## SnZn3K2P4 in Cm
DFT-HSE06 results
calculated Eg^dir: 0.88 eV
calculated Eg (with SOC): 0.88 eV
calculated direct band gap with SOC: 0.88 eV

## Ca4O3F2 in C2/m, electrons
r2SCAN + SOC results
S at carrier concentration 1e+18 cm⁻³ and T = 600 K: -526 uV/K
S at carrier concentration 1e+19 cm⁻³ and T = 600 K: -331 uV/K
S at carrier concentration 1e+20 cm⁻³ and T = 600 K: -163 uV/K
S at carrier concentration 1e+21 cm⁻³ and T = 600 K: -67 uV/K

## FeZnSi2O6 in C2/c
r2SCAN+U and HSE06 results
static εr: 7.2

## UAc2Rb3Te6 in C2/m
r2SCAN+rVV10 results
ΔE_hull: 4 meV/atom
E_coh per atom: 4.19 eV per atom
calculated density: 5.69 g/cc
formation energy with SOC: -1.566 eV per atom

## Sc12FeAl3 in Cmmm
DFT-r2SCAN results
mean atoms-in-molecules (AIM) basin volume for Sc: 15.8 Å3
mean atoms-in-molecules (AIM) basin volume for Fe: 34.9 Å3
mean atoms-in-molecules (AIM) basin volume for Al: 36.7 Å3

## Rb4SeTe in R-3m
DFT-r2SCAN results
formation energy: -1.23 eV per atom

## SrLa2Te4 in Imma
DFT-HSE06 results
calculated band gap: 1.49 eV

## Ga2TiSc in P4/mmm
DFT-r2SCAN results
mean imaginary dielectric constant ε₂ due to interband transitions at wavelengths of 800 to 2500 nm: 23

## tetragonal CdSiAs2 (101) covered by cubic TiPtGe (110)
r2SCAN+rVV10 with HSE06 band edges results
valence band discontinuity ΔEv (positive if higher in the film): 0.370 eV
conduction band discontinuity ΔEc (positive if higher in the film): 0.420 eV

## beta-silicon nitride, Au interstitial defect
DFT-HSE06 results
300 K emission peak width (FWHM) for capture of a VBM hole by the 0 charge state: 0.62 eV

## ZnBe3Te4 in P-43m, Al on Zn's site, in the growth that favours it most
r2SCAN with HSE06 band edges results
charge-state +1 formation energy (EF at the VB maximum): -0.85 eV
charge-state -1 formation energy (EF at the VB maximum): 4.12 eV

## 4H-SiC with an a-La0.7Y0.3O1.29N0.14 overlayer
r2SCAN with hybrid band edges results
remark: a learned potential made the glass; this method failed a lab check: barrier for electrons
ΔEc (insulator minus the semiconductor): 0.035 eV